Calculated properties

compound  symmetry  method  result
GaSb/InP<sub>0.25</sub>As<sub>0.75</sub> interface on a (110) GaSb substrate  -  HSE06 + SOC  electron barrier from the first layer into the second -0.864 eV; hole barrier from the first layer into the second 0.661 eV; theoretical first layer's gap 0.593 eV; theoretical second layer's gap 0.391 eV
La<sub>2</sub>NiZn<sub>3</sub>Ga<sub>4</sub>  P-4m2, tetragonal  r²SCAN  wavelength (dip in reflectance) 390 nm; reflectance (dip in reflectance) 48 %